| compound | symmetry | case | method | result |
|---|---|---|---|---|
| Nb4SnBa6O18 | R-3m, No. 166 | T = 300 K | r²SCAN | intragrain lattice thermal conductivity along a for a grain size of 100 nm 2.6 W m-1 K-1; single-grain lattice thermal conductivity κl (b axis, 100 nm grain) 2.6 W m-1 K-1; intragrain lattice thermal conductivity along c for a grain size of 100 nm 1.6 W m-1 K-1 |
| Bi3PtNi | P21/m, No. 11 | +1.5% uniaxial deformation along [001] | LDA | density of states within about 0.2 eV of the Fermi energy 0.491 states/eV per atom |
| Ni3ZnS4 | Pca21, No. 29 | - | r2SCAN+rVV10 | maximum local magnetic moment 0.78 μ_B; μ_0M_s 0.00 T; magnitude of the spin polarisation P at the Fermi energy 0.00 %; magnetic energy difference ΔE = E_other − EFM (lowest-energy other order) -27 meV per magnetic atom |
| Ca2SnTe3 | Immm | -2% uniaxial strain along [010] | WC | calculated energy gap 1.15 eV |